Computed values

compound  symmetry  functional  shear modulus [GPa]  Young's modulus E [GPa]  lateral contraction ratio ν  ρ [g/cm3]  bulk modulus under hydrostatic loading [GPa]  universal anisotropic index
orthorhombic tantalum dioxide chloride  Cmcm  r2SCAN+rVV10  43.1  107  0.24  6.54  35.4  9.2